DFT results

DFT (r2SCAN) run on RbDyO2 in R-3m finished: m_e* in the ab plane = 0.56 m_e, m_e* along c = 0.64 m_e
r²SCAN+U run on Na2UPuBr8 (sodium uranium plutonium bromide) in P2/m finished: magnitude of the U spin magnetic moment with spin-orbit coupling = 2.64 μ_B, magnitude of the Pu spin magnetic moment with spin-orbit coupling = 4.64 μ_B, total spin magnetic moment with spin-orbit coupling = 7.75 μB per formula unit